Computed values

At the mBJ level, ScBiO3 [C2/m] shows a harmonic average of the effective mass of holes over crystal directions of 1.874 m_0.
At the r2SCAN meta-GGA level, NaLaRh2O6 [Pmn21] shows a largest atomic magnetic moment of 0.49 μ_B, a magnetisation μ0M of 0.20 T, a magnitude of the spin polarisation of the Fermi-level density of states of 100 % and an energy of the lowest non-ferromagnetic order relative to the ferromagnetic state of 28 meV per magnetic atom.
At the r2SCAN meta-GGA level, HfRh4Zn3 [R-3m] shows a reflectivity for light of wavelength 450 nm of 47 %, a reflectivity for light of wavelength 550 nm of 51 %, a reflectivity for light of wavelength 633 nm of 52 % and a reflectivity for light of wavelength 650 nm of 51 %.
At the r²SCAN+rVV10 level, HgCdSe2 [P3m1] shows a calculated band gap Eg of 0.10 eV.
At the HSE06 hybrid DFT level, Zn2CdHgS3Se [Pm] (+2.4% biaxial strain in the (001) plane) shows a calculated band gap Eg of 1.49 eV.
At the HSE06 hybrid DFT level, BrF4·2HF [Pc] shows a max. abs. magnetic moment per Br atom (within atomic spheres) of 0.20 μ_B and a max. abs. magnetic moment per F atom (within atomic spheres) of 0.13 μ_B.
At the PET-OMAD-S (machine-learned potential) level, PbGe5 [P63mc] shows a formation enthalpy of 0.14 eV atom⁻¹.
According to r²SCAN+rVV10, BaNiIn [P21/m] has an occupation n_5p per In atom of 2.7 and a mean energy of the filled indium 5p states measured from the Fermi level of -2.07 eV.
At the G₀W₀@PBEsol level, MgNiAl3 [P4/mmm] (start: PBEsol) shows an excited-electron lifetime at 2 eV from one-shot GW on top of PBEsol of 10.4 fs, an electron inelastic mean free path at 2 eV (G0W0 on top of PBEsol) of 10.1 nm, a hole lifetime at 2 eV (G0W0 on PBEsol) of 6.5 fs, a hole inelastic mean free path at 2 eV (G0W0 on top of PBEsol) of 1.5 nm and an electron inelastic mean free path at 5 eV (G0W0 on top of PBEsol) of 2.7 nm.
At the r2SCAN meta-GGA level, DyFe4Si2 [Pnnm] shows a density of states at the Fermi level of 0.42 per eV per atom.
At the r2SCAN meta-GGA level, the (1 0 0) Ca3AlSb3 surface [Pnma] shows a surface ionization potential of 3.67 eV.
At the r²SCAN+rVV10 level, bixbyite-structured Sc2O3(110) covered by Cu(111) (remark: this method failed a lab check: a work of adhesion's change between two substrates) shows a reversible work per unit area to separate the interface into two free surfaces of 1.03 J m⁻², a min(W_sep, 2γ_metal) of 1.03 J m⁻² and a contact angle θ of 116 degrees.
At the HSE06+D3 level, HfZr3F8 [R3m] shows a lowest optical phonon frequency at Γ (imaginary shown as negative) of 141.7 1/cm.
According to r²SCAN+rVV10 shifted to the HSE06 gap, Er2NCl3 [C2/m] has a refractive index n (λ → ∞) of 1.99, an ε_inf of 3.97, a n at 589 nm of 2.04, a long-wavelength birefringence of 0.054, a birefringence at 589 nm of 0.061 and an Abbe number Vd of 29.
At the HSE06 hybrid DFT level, Sr3VBr8 [C222] shows a calculated Eg^dir of 4.25 eV.
At the r²SCAN+rVV10 level, MgPSe2S [C2/m] shows a hull distance of 3 meV/atom, a cohesive energy Ec of 3.56 eV atom⁻¹ and a crystallographic density Dx of 3.55 g cm⁻³.